Si on the Al site in Al1 Ga3 N4 (Pm) was studied in HSE06, where its trap depth E_c − E_t (0/1+) equals 0.04 eV.

Within r2SCAN with HSE06 band edges, interstitial Ta in Si2(CN2)N2 (Aea2) (remark: further charges may be stable) is found to have a trap depth E_c − E_t (3+/4+) of 5.77 eV, a trap level E_t − E_v (2+/3+) of 0.48 eV, a trap depth E_c − E_t (2+/3+) of 5.29 eV, a trap level E_t − E_v (1+/2+) of 1.41 eV and a trap depth E_c − E_t (1+/2+) of 4.37 eV.

Within DD-RSH-CAM, a Sb antisite on the In site in Al1 In1 Sb2 (I-42d) (remark: further charges may be stable) is found to have a trap depth E_c − E_t (1+/2+) of 1.01 eV, a trap level E_t − E_v (0/1+) of 0.78 eV and a trap depth E_c − E_t (0/1+) of 0.64 eV.

Within r2SCAN with HSE06 band edges, Co on the Ir site in Ir1 O9 V3 (C2/c) is found to have a trap depth E_c − E_t (1-/0) of 1.20 eV.

Within r2SCAN with HSE06 band edges, N on the O site in Sn(SeO3)2 (stannic selenite) (P2_1/c) (Wyckoff 4e, x = 0.35, y = 0.65, z = 0.58) is found to have a trap depth E_c − E_t (1+/2+) of 3.66 eV, a trap level E_t − E_v (0/1+) of 1.55 eV, a trap depth E_c − E_t (0/1+) of 3.40 eV, a trap level E_t − E_v (1-/0) of 2.23 eV and a trap depth E_c − E_t (1-/0) of 2.72 eV.

Se on As's site in zinc-blende GaAs (F-43m) was studied in HSE06 (remark: further charges may be stable), where its trap depth E_c − E_t (0/1+) equals 0.00 eV. In the lab, GaAs (F-43m) shows a defect level below the conduction band of 5.79 meV (for Se, donor).

Within r2SCAN with HSE06 band edges, N on O's site in Ca3WO6 (R-3) (site 18f at 0.03 0.18 0.9) is found to have a trap depth E_c − E_t (2+/3+) of 4.65 eV, a trap level E_t − E_v (1+/2+) of 1.63 eV, a trap depth E_c − E_t (1+/2+) of 3.24 eV, a trap level E_t − E_v (0/1+) of 1.66 eV and a trap depth E_c − E_t (0/1+) of 3.21 eV.

Within r2SCAN with HSE06 band edges, interstitial N in Mg3WN4 (Pmn21) (remark: further charges may be stable) is found to have a trap depth E_c − E_t (2+/3+) of 4.75 eV, a trap level E_t − E_v (1+/2+) of 0.55 eV, a trap depth E_c − E_t (1+/2+) of 4.28 eV, a trap level E_t − E_v (0/1+) of 1.34 eV and a trap depth E_c − E_t (0/1+) of 3.49 eV.

Within r2SCAN with HSE06 band edges, In on the Cd site in As1 Cd1 Ga1 S1 (R3m) is found to have a trap depth E_c − E_t (0/1+) of 0.01 eV.

As on Al's site in Al4Sb3As (P-43m) was studied in DD-RSH-CAM, where its trap depth E_c − E_t (1+/2+) equals 1.16 eV and its trap depth E_c − E_t (0/1+) equals 0.72 eV.

Mg on In's site in Sr2InTaO6 (C2/m) was studied in r2SCAN with HSE06 band edges (remark: further charges may be stable), where its trap depth E_c − E_t (0/2+) equals 4.87 eV, its trap level E_t − E_v (1-/0) equals 0.97 eV and its trap depth E_c − E_t (1-/0) equals 4.76 eV.

Within HSE06, interstitial As in 2H-MoS2 (P63/mmc) (remark: further charges may be stable) is found to have a trap depth E_c − E_t (1+/2+) of 1.08 eV, a trap level E_t − E_v (1-/1+) of 0.62 eV and a trap depth E_c − E_t (1-/1+) of 0.83 eV.

A K interstitial in K1 O2 Sc1 (R-3m) was studied in r2SCAN with HSE06 band edges (remark: further charges may be stable), where its trap depth E_c − E_t (0/1+) equals 0.49 eV.

Within r2SCAN with HSE06 band edges, Al on the Sn site in Bi1 O6 Sb1 Sn1 (P-31c) (remark: further charges may be stable) is found to have a trap depth E_c − E_t (1-/0) of 3.23 eV.